{"formula": "CaLa2Hf", "sg": "No. 164", "xc": "GGA-PBE", "conventional cell volume (4 atoms) [Å³]": 133.8}
{"formula": "NaSbH2Cl8", "sg": "No. 12", "xc": "r²SCAN+rVV10", "unit cell volume [Å³]": 572.6, "number of formula units Z": 2, "volume per atom [Å³]": 23.86}
{"formula": "PuGeOSe2", "sg": "No. 11", "xc": "r²SCAN", "unit cell volume (Z = 2) [Å³]": 201.0, "volume per atom [Å³]": 20.10}
{"formula": "Ca3Hf2ZrSb6", "sg": "No. 8", "xc": "GGA-PBEsol", "unit cell volume (Z = 2) [Å³]": 657.1}
{"formula": "Zr2GeO6", "sg": "No. 13", "xc": "r²SCAN", "volume of the conventional unit cell (Z = 4) [Å³]": 388.4}
{"formula": "Gd3Fe2AlGe2", "sg": "Cmcm", "xc": "PBE+U", "cell volume V (32 atoms) [Å³]": 660.2}
{"formula": "TiTa2NbC4", "sg": "No. 123", "xc": "mBEEF", "cell volume (Z = 1) [Å³]": 85.91, "volume per atom [Å³]": 10.74}
{"formula": "Ba3ZnP2S", "sg": "No. 123", "xc": "SevenNet-0 (machine-learned potential)", "unit cell volume [Å³]": 238.3, "number of formula units Z": 1}
{"formula": "Hf3TiSn2", "sg": "No. 42", "xc": "rev-vdW-DF2", "unit-cell volume [Å³]": 523.1, "number of formula units Z": 4, "volume per atom [Å³]": 21.80}
{"formula": "LiBiSeI2", "sg": "No. 156", "xc": "r²SCAN+D4", "unit-cell volume (Z = 1) [Å³]": 169.8}
{"formula": "LiSrAl3N4", "sg": "P-1", "xc": "r²SCAN+rVV10", "conventional cell volume (36 atoms) [Å³]": 410.8, "volume per atom [Å³]": 11.41}
{"formula": "Ba2TbO3Cl", "sg": "No. 129", "xc": "r²SCAN", "unit-cell volume [Å³]": 289.8, "number of atoms in the cell": 14}
{"formula": "LaNi2GeSb", "sg": "No. 129", "xc": "PET-OMat-S (machine-learned potential)", "unit cell volume [Å³]": 187.8, "number of formula units Z": 2}
{"formula": "CoMoSi4", "sg": "No. 65", "xc": "PET-OMat-S (machine-learned potential)", "unit cell volume (12 atoms) [Å³]": 157.6}
{"formula": "Al3RhO6", "sg": "No. 148", "xc": "r²SCAN+rVV10", "volume of the unit cell (hexagonal axes, 60 atoms) [Å³]": 540.6}
{"formula": "InNbO4", "sg": "P2/c", "xc": "revPBE+D3", "unit cell volume [Å³]": 146.9, "number of atoms in the cell": 12, "volume per atom [Å³]": 12.24}
{"formula": "Cd3S2Se", "sg": "No. 156", "xc": "GGA-PBEsol", "cell volume V [Å³]": 155.4, "number of atoms in the cell": 6}
{"formula": "Sc2InN3", "sg": "Immm", "xc": "r²SCAN", "cell volume (Z = 2) [Å³]": 141.6}
{"formula": "ordered ZnTe0.5S0.5", "sg": "No. 123", "xc": "DFT-LDA", "unit cell volume [Å³]": 76.36, "number of atoms in the cell": 4}
{"formula": "Ba3O2S", "sg": "No. 164", "xc": "r²SCAN", "unit-cell volume [Å³]": 148.1, "number of formula units Z": 1}
{"formula": "LiAgCu4Ga2S8", "sg": "Amm2", "xc": "PET-OMAD-S (machine-learned potential)", "unit cell volume [Å³]": 590.5, "number of atoms in the cell": 32, "volume per atom [Å³]": 18.45}
{"formula": "Heusler LiIrGa2", "xc": "revTPSS", "unit cell volume [Å³]": 215.8, "number of formula units Z": 4}
{"formula": "ZrScAg8", "sg": "C2/m", "xc": "DFT-LDA", "unit cell volume [Å³]": 338.4, "number of atoms in the cell": 20}
{"formula": "Ti2NiB3", "sg": "Pmmm", "xc": "r²SCAN", "unit cell volume [Å³]": 226.8, "number of formula units Z": 4}
{"formula": "Mo", "xc": "r²SCAN", "volume of the conventional unit cell [Å³]": 31.41, "number of atoms in the cell": 2}
{"formula": "AgAuTe2Se2", "sg": "P2/c", "xc": "r²SCAN", "unit cell volume [Å³]": 320.3, "number of formula units Z": 2}
{"formula": "PtMoSe4", "sg": "No. 156", "xc": "DFT-LDA", "unit cell volume (Z = 1) [Å³]": 122.7}
{"formula": "Sc5Ru6Sn", "sg": "No. 164", "xc": "r²SCAN", "volume of the unit cell (Z = 1) [Å³]": 195.2, "volume per atom [Å³]": 16.27}
{"formula": "Y2AsTe", "sg": "No. 12", "xc": "MACE-MPA-0 (machine-learned potential)", "unit cell volume (8 atoms) [Å³]": 216.2}
{"formula": "Ba2MoO5", "sg": "No. 107", "xc": "GGA-PBEsol", "conventional cell volume (16 atoms) [Å³]": 287.1}
{"formula": "W2RuPt", "sg": "P4/mmm", "xc": "DFT-LDA", "cell volume (4 atoms) [Å³]": 58.00}
{"formula": "Hf5Hg4Al", "sg": "No. 123", "xc": "HSE", "volume of the unit cell [Å³]": 203.4, "number of formula units Z": 1, "volume per atom [Å³]": 20.34}